When monoclinic MgCdS₂ (Pc, no. 7) is calculated with optPBE-vdW, the unit-cell volume is 188.9 Å³, the number of formula units Z is 2 and the volume per atom is 23.61 Å³.
We ran DFT (r2SCAN) on tetragonal CaAuIn₃ (I4mm, no. 107) and found that its unit-cell volume is 252.3 Å³ and its number of atoms in the cell is 10.
We ran DFT (r2SCAN) on monoclinic Cu₃Au₇ (C2/m, no. 12) and found that its unit-cell volume is 316.6 Å³, its number of atoms in the cell is 20 and its volume per atom is 15.83 Å³.
When rhombohedral TiVB₂C (R3̄m, no. 166) is calculated with DFT (r2SCAN), the unit-cell volume (hexagonal axes, Z = 12) is 520.8 Å³.
When monoclinic K₂NbO₃(OH) (Cm, no. 8) is calculated with DFT (r2SCAN), the unit-cell volume (16 atoms) is 216.3 Å³ and the volume per atom is 13.52 Å³.
When monoclinic Zn₂MnCr₃O₈ (C2, no. 5) is calculated with DFT (r2SCAN), the unit-cell volume (Z = 4) is 579.6 Å³.
When hexagonal Mg₂Rh (P6̄2m, no. 189) is calculated with DFT (r2SCAN), the unit-cell volume (9 atoms) is 151.0 Å³.
We ran DFT (r2SCAN) on TlMnFeSe3 (C2221) and found that its unit-cell volume (24 atoms) is 641.5 Å³.